Simulation summary

formula  space group  functional  remark  net moment [μB/formula unit]
Ba3P14  P3  r²SCAN+rVV10  -  0.00
VSn4S10  P-3m1  hybrid DFT (HSE06)  another spin order may be lower  1.00
Fe12CoNiPt2  I4/mmm  DFT (r2SCAN)  another spin order may be lower  38.21
Mo3S4  Cm  DFT (r2SCAN)  -  0.00